According to r2SCAN+rVV10 shifted to the HSE06 gap, C$_{4}$H$_{14}$Br$_{2}$N$_{2}$O [C2/c] has a long-wavelength limit of the optical refractive index n$_{∞}$ of 1.68, a high-frequency dielectric constant ε$_{∞}$ of 2.81, an index of refraction n for 589 nm light of 1.70, a long-wavelength birefringence of 0.047, a birefringence at a wavelength of 589 nm of 0.050 and a V$_{d}$ of 46.
At the r2SCAN+rVV10 shifted to the HSE06 gap level, Br$_{8}$CaNa$_{3}$Tl$_{3}$ [R-3m] shows a long-wavelength limit of the optical refractive index n$_{∞}$ of 1.89, a high-frequency dielectric constant ε$_{∞}$ of 3.59, an index of refraction n for 589 nm light of 1.95, a long-wavelength birefringence of 0.073, a birefringence at a wavelength of 589 nm of 0.084 and a V$_{d}$ of 22.
According to r2SCAN+U+rVV10 shifted to the HSE06 gap, Co1 Mo1 O6 Te1 [P2₁2₁2] has a long-wavelength limit of the optical refractive index n$_{∞}$ of 2.22, a high-frequency dielectric constant ε$_{∞}$ of 4.93, an index of refraction n for 589 nm light of 2.31, a long-wavelength birefringence of 0.195, a birefringence at a wavelength of 589 nm of 0.231 and a V$_{d}$ of 18.
At the r2SCAN shifted to the HSE06 gap level, CaO$_{6}$Pb$_{2}$Ra$_{3}$ [P-3m1] shows a long-wavelength limit of the optical refractive index n$_{∞}$ of 2.12, a high-frequency dielectric constant ε$_{∞}$ of 4.48, an index of refraction n for 589 nm light of 2.21, a long-wavelength birefringence of 0.012, a birefringence at a wavelength of 589 nm of 0.008 and a V$_{d}$ of 15.
At the r2SCAN shifted to the HSE06 gap level, CaGeO$_{8}$P$_{2}$ [C2/m] shows a long-wavelength limit of the optical refractive index n$_{∞}$ of 1.67, a high-frequency dielectric constant ε$_{∞}$ of 2.79, an index of refraction n for 589 nm light of 1.68, a long-wavelength birefringence of 0.037, a birefringence at a wavelength of 589 nm of 0.038 and a V$_{d}$ of 74.
According to r2SCAN+rVV10 shifted to the HSE06 gap, HfRb$_{3}$S$_{3}$ [C2/m] has a long-wavelength limit of the optical refractive index n$_{∞}$ of 2.38, a high-frequency dielectric constant ε$_{∞}$ of 5.67, an index of refraction n for 589 nm light of 1.96, a long-wavelength birefringence of 0.884, a birefringence at a wavelength of 589 nm of 0.913 and a lowest photon energy with direct absorption coefficient α$_{dir}$ ≥ 1 μm⁻¹ of 0.96 eV.
According to r2SCAN+rVV10 shifted to the HSE06 gap, Sr4AsI5 [C2/m] has a long-wavelength limit of the optical refractive index n$_{∞}$ of 2.05, a high-frequency dielectric constant ε$_{∞}$ of 4.20, an index of refraction n for 589 nm light of 2.17, a long-wavelength birefringence of 0.019, a birefringence at a wavelength of 589 nm of 0.046 and a lowest photon energy with direct absorption coefficient α$_{dir}$ ≥ 1 μm⁻¹ of 2.66 eV.
According to r2SCAN+U shifted to the HSE06 gap, MoO$_{24}$P$_{6}$V$_{3}$ [P1] has a long-wavelength limit of the optical refractive index n$_{∞}$ of 2.39, a high-frequency dielectric constant ε$_{∞}$ of 5.72, an index of refraction n for 589 nm light of 2.59, a long-wavelength birefringence of 0.098, a birefringence at a wavelength of 589 nm of 0.196 and a lowest photon energy with direct absorption coefficient α$_{dir}$ ≥ 1 μm⁻¹ of 0.80 eV.
At the r2SCAN+rVV10 shifted to the HSE06 gap level, K2UOS3 [Immm] shows a long-wavelength limit of the optical refractive index n$_{∞}$ of 2.39, a high-frequency dielectric constant ε$_{∞}$ of 5.73, an index of refraction n for 589 nm light of 2.84, a long-wavelength birefringence of 0.446, a birefringence at a wavelength of 589 nm of 1.002 and a lowest photon energy with direct absorption coefficient α$_{dir}$ ≥ 1 μm⁻¹ of 1.71 eV.
According to r2SCAN shifted to the HSE06 gap, HoTmO2(OH)2 [Pm] has a long-wavelength limit of the optical refractive index n$_{∞}$ of 1.83, a high-frequency dielectric constant ε$_{∞}$ of 3.34, an index of refraction n for 589 nm light of 1.85, a long-wavelength birefringence of 0.048, a birefringence at a wavelength of 589 nm of 0.049 and a V$_{d}$ of 54.
According to r2SCAN+rVV10 shifted to the HSE06 gap, Fr2SiS4 [C2/m] has a long-wavelength limit of the optical refractive index n$_{∞}$ of 1.99, a high-frequency dielectric constant ε$_{∞}$ of 3.97, an index of refraction n for 589 nm light of 2.06, a long-wavelength birefringence of 0.228, a birefringence at a wavelength of 589 nm of 0.268 and a V$_{d}$ of 21.
According to r2SCAN+U shifted to the HSE06 gap, Cr$_{2}$GaInO$_{6}$ [R3] has a long-wavelength limit of the optical refractive index n$_{∞}$ of 2.09, a high-frequency dielectric constant ε$_{∞}$ of 4.37, an index of refraction n for 589 nm light of 2.14, a long-wavelength birefringence of 0.017, a birefringence at a wavelength of 589 nm of 0.015 and a V$_{d}$ of 30.
According to r2SCAN shifted to the HSE06 gap + SOC, PbS$_{2}$Sr [P4/mmm] has a long-wavelength limit of the optical refractive index n$_{∞}$ of 3.21, a high-frequency dielectric constant ε$_{∞}$ of 10.3, an index of refraction n for 589 nm light of 3.57, a long-wavelength birefringence of 0.047, a birefringence at a wavelength of 589 nm of 0.101 and a lowest photon energy with direct absorption coefficient α$_{dir}$ ≥ 1 μm⁻¹ of 0.70 eV.
At the r2SCAN shifted to the HSE06 gap level, NbPt$_{2}$ScSn$_{2}$ [Pmn2$_{1}$] shows a long-wavelength limit of the optical refractive index n$_{∞}$ of 4.13, a high-frequency dielectric constant ε$_{∞}$ of 17.0, an index of refraction n for 589 nm light of 5.38, a long-wavelength birefringence of 0.019, a birefringence at a wavelength of 589 nm of 0.250 and a lowest photon energy with direct absorption coefficient α$_{dir}$ ≥ 1 μm⁻¹ of 1.59 eV.
According to r2SCAN shifted to the HSE06 gap, magnesium sulfide [Pmmn] has a long-wavelength limit of the optical refractive index n$_{∞}$ of 1.92, a high-frequency dielectric constant ε$_{∞}$ of 3.68, an index of refraction n for 589 nm light of 1.97, a long-wavelength birefringence of 0.041, a birefringence at a wavelength of 589 nm of 0.046 and a V$_{d}$ of 24. Experiment gives MgS (Fm-3m) a refractive index of 2.268 (at 589 nm, 298 K). Experiment gives MgS (rock salt, Fm-3m) an electronic permittivity of 5.1.
According to r2SCAN+rVV10 shifted to the HSE06 gap, Dy$_{2}$PmS$_{6}$Tl$_{3}$ [C2/m] has a long-wavelength limit of the optical refractive index n$_{∞}$ of 2.59, a high-frequency dielectric constant ε$_{∞}$ of 6.73, an index of refraction n for 589 nm light of 2.78, a long-wavelength birefringence of 0.064, a birefringence at a wavelength of 589 nm of 0.081 and a lowest photon energy with direct absorption coefficient α$_{dir}$ ≥ 1 μm⁻¹ of 3.10 eV.
At the r2SCAN+rVV10 shifted to the HSE06 gap level, Cs$_{3}$SnTe$_{3}$ [C2/c] shows a long-wavelength limit of the optical refractive index n$_{∞}$ of 2.33, a high-frequency dielectric constant ε$_{∞}$ of 5.43, an index of refraction n for 589 nm light of 2.99, a long-wavelength birefringence of 0.106, a birefringence at a wavelength of 589 nm of 0.563 and a lowest photon energy with direct absorption coefficient α$_{dir}$ ≥ 1 μm⁻¹ of 1.95 eV.
According to r2SCAN+rVV10 shifted to the HSE06 gap, BiLaNa$_{2}$Se$_{4}$ [P2/m] has a long-wavelength limit of the optical refractive index n$_{∞}$ of 2.73, a high-frequency dielectric constant ε$_{∞}$ of 7.47, an index of refraction n for 589 nm light of 3.07, a long-wavelength birefringence of 0.205, a birefringence at a wavelength of 589 nm of 0.321 and a lowest photon energy with direct absorption coefficient α$_{dir}$ ≥ 1 μm⁻¹ of 2.63 eV.
At the r2SCAN shifted to the HSE06 gap level, Cd$_{2}$NpO$_{8}$Pa [Cmmm] shows a long-wavelength limit of the optical refractive index n$_{∞}$ of 2.16, a high-frequency dielectric constant ε$_{∞}$ of 4.67, an index of refraction n for 589 nm light of 2.25, a long-wavelength birefringence of 0.247, a birefringence at a wavelength of 589 nm of 0.284 and a lowest photon energy with direct absorption coefficient α$_{dir}$ ≥ 1 μm⁻¹ of 3.25 eV.
At the r2SCAN shifted to the HSE06 gap level, barium metatantalate [C2/m] shows a long-wavelength limit of the optical refractive index n$_{∞}$ of 1.91, a high-frequency dielectric constant ε$_{∞}$ of 3.65, an index of refraction n for 589 nm light of 1.94, a long-wavelength birefringence of 0.131, a birefringence at a wavelength of 589 nm of 0.139 and a V$_{d}$ of 41.
According to r2SCAN shifted to the HSE06 gap, MnSe$_{5}$Zn$_{4}$ [P3m1] has a long-wavelength limit of the optical refractive index n$_{∞}$ of 2.42, a high-frequency dielectric constant ε$_{∞}$ of 5.85, an index of refraction n for 589 nm light of 2.57, a long-wavelength birefringence of 0.019, a birefringence at a wavelength of 589 nm of 0.022 and a lowest photon energy with direct absorption coefficient α$_{dir}$ ≥ 1 μm⁻¹ of 2.76 eV.
According to r2SCAN+U shifted to the HSE06 gap, GeO$_{5}$SrV [C2/c] has a long-wavelength limit of the optical refractive index n$_{∞}$ of 2.04, a high-frequency dielectric constant ε$_{∞}$ of 4.16, an index of refraction n for 589 nm light of 2.13, a long-wavelength birefringence of 0.299, a birefringence at a wavelength of 589 nm of 0.392 and a lowest photon energy with direct absorption coefficient α$_{dir}$ ≥ 1 μm⁻¹ of 2.67 eV.
According to r2SCAN+rVV10 shifted to the HSE06 gap, InAlTe3 [Cc] has a long-wavelength limit of the optical refractive index n$_{∞}$ of 2.88, a high-frequency dielectric constant ε$_{∞}$ of 8.27, an index of refraction n for 589 nm light of 3.63, a long-wavelength birefringence of 0.095, a birefringence at a wavelength of 589 nm of 0.722 and a lowest photon energy with direct absorption coefficient α$_{dir}$ ≥ 1 μm⁻¹ of 1.94 eV.
According to r2SCAN shifted to the HSE06 gap + SOC, zavaritskite (bismuth oxyfluoride) has a long-wavelength limit of the optical refractive index n$_{∞}$ of 2.18, a high-frequency dielectric constant ε$_{∞}$ of 4.73, an index of refraction n for 589 nm light of 2.24, a long-wavelength birefringence of 0.119, a birefringence at a wavelength of 589 nm of 0.135 and a V$_{d}$ of 24. In experiments on it, the refractive index is 2.213 (zavaritskite, at 589 nm).
According to r2SCAN shifted to the HSE06 gap, Ag2AuGaF6 [C2/m] has a long-wavelength limit of the optical refractive index n$_{∞}$ of 1.87, a high-frequency dielectric constant ε$_{∞}$ of 3.50, an index of refraction n for 589 nm light of 1.95, a long-wavelength birefringence of 0.244, a birefringence at a wavelength of 589 nm of 0.332 and a V$_{d}$ of 13.
At the r2SCAN shifted to the HSE06 gap level, La$_{2}$O$_{7}$SrW [P2$_{1}$/c] shows a long-wavelength limit of the optical refractive index n$_{∞}$ of 2.10, a high-frequency dielectric constant ε$_{∞}$ of 4.41, an index of refraction n for 589 nm light of 2.15, a long-wavelength birefringence of 0.037, a birefringence at a wavelength of 589 nm of 0.043 and a V$_{d}$ of 28.
At the r2SCAN shifted to the HSE06 gap level, AgAsMoO$_{6}$ [P-31c] shows a long-wavelength limit of the optical refractive index n$_{∞}$ of 2.50, a high-frequency dielectric constant ε$_{∞}$ of 6.27, an index of refraction n for 589 nm light of 2.74, a long-wavelength birefringence of 0.175, a birefringence at a wavelength of 589 nm of 0.116 and a lowest photon energy with direct absorption coefficient α$_{dir}$ ≥ 1 μm⁻¹ of 1.29 eV.
At the r2SCAN shifted to the HSE06 gap level, CoGeOSe [Pca2$_{1}$] shows a long-wavelength limit of the optical refractive index n$_{∞}$ of 2.64, a high-frequency dielectric constant ε$_{∞}$ of 6.99, an index of refraction n for 589 nm light of 3.10, a long-wavelength birefringence of 0.217, a birefringence at a wavelength of 589 nm of 0.380 and a lowest photon energy with direct absorption coefficient α$_{dir}$ ≥ 1 μm⁻¹ of 2.13 eV.
At the r2SCAN+rVV10 shifted to the HSE06 gap level, Br$_{3}$ClCs$_{6}$H$_{2}$ [C2/m] shows a long-wavelength limit of the optical refractive index n$_{∞}$ of 1.63, a high-frequency dielectric constant ε$_{∞}$ of 2.67, an index of refraction n for 589 nm light of 1.66, a long-wavelength birefringence of 0.006, a birefringence at a wavelength of 589 nm of 0.007 and a V$_{d}$ of 29.
According to r2SCAN shifted to the HSE06 gap, Ba$_{2}$O$_{6}$PbW [C2/m] has a long-wavelength limit of the optical refractive index n$_{∞}$ of 2.26, a high-frequency dielectric constant ε$_{∞}$ of 5.09, an index of refraction n for 589 nm light of 2.36, a long-wavelength birefringence of 0.023, a birefringence at a wavelength of 589 nm of 0.022 and a V$_{d}$ of 14.
According to r2SCAN+rVV10 shifted to the HSE06 gap, Ag$_{2}$Cl$_{6}$RbSb [R3] has a long-wavelength limit of the optical refractive index n$_{∞}$ of 1.95, a high-frequency dielectric constant ε$_{∞}$ of 3.79, an index of refraction n for 589 nm light of 2.01, a long-wavelength birefringence of 0.037, a birefringence at a wavelength of 589 nm of 0.047 and a V$_{d}$ of 19.
At the r2SCAN shifted to the HSE06 gap + SOC level, BaBi$_{2}$CaMg [Cmc2$_{1}$] shows a long-wavelength limit of the optical refractive index n$_{∞}$ of 3.41, a high-frequency dielectric constant ε$_{∞}$ of 11.7, an index of refraction n for 589 nm light of 3.97, a long-wavelength birefringence of 0.094, a birefringence at a wavelength of 589 nm of 0.372 and a lowest photon energy with direct absorption coefficient α$_{dir}$ ≥ 1 μm⁻¹ of 0.86 eV.